Simulation summary

rigid-ion Morse (force field) gives BaTiO3 (Amm2) (remark: doubtful) a conventional cell volume (Z = 2) of 128.2 Å³.

r²SCAN+rVV10 predicts that NiSn2 intermetallic (Fm-3m) has a cell volume V of 237.6 Å³ and a number of atoms in the cell of 12.

DFT-PBEsol gives Pb2Cd2S3Te (R3m) a volume of the unit cell (hexagonal axes, 24 atoms) of 737.3 Å³.

DFT (r2SCAN) predicts that Zr2N (P-3m1) has a cell volume V of 49.08 Å³ and a number of formula units Z of 1.

HSE06+D3(BJ) predicts that PtNb2S4Se2 (C2/m) has a unit cell volume (Z = 2) of 336.6 Å³.

MACE-MPA-0+D3(BJ) (machine-learned potential) gives In4Te2SeS (P3m1) a conventional cell volume of 256.3 Å³ and a number of atoms in the cell of 8.

DFT-PBEsol gives BaCu2Se2 (I4/mmm) a volume of the unit cell of 206.0 Å³, a number of atoms in the cell of 10 and a volume per atom of 20.60 Å³.

DFT-PBEsol gives KNaTe (potassium sodium telluride) (Pnma) a volume of the unit cell of 396.4 Å³ and a number of atoms in the cell of 12.

DFT (r2SCAN) predicts that TaNbP2 (Cm) has a unit-cell volume (24 atoms) of 380.2 Å³.

DFT-PBE gives CaMgPI (R3m) a unit cell volume (hexagonal axes) of 327.7 Å³, a number of atoms in the cell of 12 and a volume per atom of 27.31 Å³.

DFT-PBE predicts that InAlN2 (indium aluminum nitride) (P3m1) has a unit cell volume of 53.54 Å³ and a number of formula units Z of 1.

DFT (r2SCAN) predicts that In2AgSn2 intermetallic (P-3m1) has a volume of the conventional unit cell of 133.1 Å³ and a number of atoms in the cell of 5.

revTPSS gives orthorhombic YF3 (Pnma) a unit cell volume of 193.6 Å³, a number of atoms in the cell of 16 and a volume per atom of 12.10 Å³.

HSE06+D3 gives CuBe2GaTe4 (copper beryllium gallium telluride) (I-42m) a volume of the conventional unit cell of 378.7 Å³ and a number of atoms in the cell of 16.

DFT (r2SCAN) predicts that Ba4Sn3Ge9 (barium tin germanide) (Cm) has a unit cell volume (32 atoms) of 852.9 Å³.

PET-MAD-S 1.6+D3(BJ) (machine-learned potential) predicts that C4H5IN2O (P-1) has a volume of the conventional unit cell (26 atoms) of 304.2 Å³.

r²SCAN+rVV10 predicts that CsTlSnSe3 (cesium thallium tin selenide) (C2/m) has a unit cell volume (Z = 4) of 841.7 Å³.

hybrid DFT (HSE06) gives Mn2NiPt9 intermetallic (P-3m1) (remark: doubtful) a unit cell volume of 178.3 Å³, a number of atoms in the cell of 12 and a volume per atom of 14.86 Å³.

r²SCAN+rVV10 predicts that InNbF8 (indium niobium fluoride) (P422) has a volume of the conventional unit cell of 118.0 Å³ and a number of atoms in the cell of 10.

DFT-PBE predicts that Li2SiO3 (Cmc21) has a volume of the unit cell of 244.7 Å³ and a number of atoms in the cell of 24.

r²SCAN+rVV10 predicts that CsPmIn2Br6 (cesium promethium indium bromide) (R3) has a volume of the unit cell (hexagonal axes, Z = 3) of 1156 Å³.

DFT (r2SCAN) gives PdPb2 (I4/mcm) a conventional cell volume (Z = 4) of 284.4 Å³.

DFT (r2SCAN) gives NiBe7Sn8As16 (nickel beryllium tin arsenide) (I-4) a unit cell volume of 1431 Å³ and a number of formula units Z of 2.

DFT-PBEsol predicts that ScRhCu2 intermetallic (I4/mmm) has a unit cell volume (8 atoms) of 109.3 Å³.

PBE+D3 predicts that ZnF2 (Fm-3m) has a cell volume of 129.7 Å³ and a number of atoms in the cell of 12.

DFT-PBE gives CaLa2Zr intermetallic (P-3m1) a unit cell volume of 135.7 Å³, a number of atoms in the cell of 4 and a volume per atom of 33.94 Å³.

DFT (r2SCAN) gives Hf2MnCo3 intermetallic (P63/mmc) a cell volume of 168.4 Å³ and a number of atoms in the cell of 12.

r²SCAN+rVV10 predicts that NaBaBi intermetallic (P63/mmc) has a cell volume V (Z = 2) of 222.7 Å³.

DFT-PBEsol predicts that Sc2InAlN4 (scandium indium aluminum nitride) (P3m1) has a unit cell volume (8 atoms) of 108.1 Å³.

DFT (r2SCAN) gives Pu2Ir5B4 (Fmmm) a conventional cell volume of 616.4 Å³ and a number of atoms in the cell of 44.

r²SCAN+U+rVV10 gives NiHPO4·H2O (Cc) a unit cell volume (Z = 4) of 398.4 Å³ and a volume per atom of 9.960 Å³.

DFT-PBE predicts that Ti6InTe (titanium indium telluride) (Pm-3) has a unit cell volume of 143.0 Å³ and a number of atoms in the cell of 8.